DFT results

monoclinic TaMoCr2C2 (space group #6) by HSE03 => cell volume V (Z = 1) 67.54 Å³
Ta2W3N5 (space group Cm) by DFT-PBEsol => cell volume V (Z = 2) 206.3 Å³
orthorhombic MnFe8Pt (space group #65) by DFT-PBEsol => cell volume V (Z = 2) 232.2 Å³
monoclinic Au3BiTe4 (space group #12) by PET-OMAD-S (machine-learned potential) => cell volume V (Z = 2) 418.1 Å³
AgSn3 (space group Pm-3m) by PBE+D3 => cell volume V (Z = 1) 101.6 Å³
FeCrO2Cl2 (space group Pmm2) by r2SCAN+U+rVV10 => cell volume V (6 atoms) 96.72 Å³, volume per atom 16.12 Å³
rhombohedral In3GaAlSb5 (space group #160) by DFT-PBEsol => cell volume V (hexagonal axes) 968.2 Å³, number of formula units Z 3
tetragonal Cu2RhAl3 (space group #123) by SevenNet-l3i5 (machine-learned potential) => cell volume V 80.71 Å³, number of formula units Z 1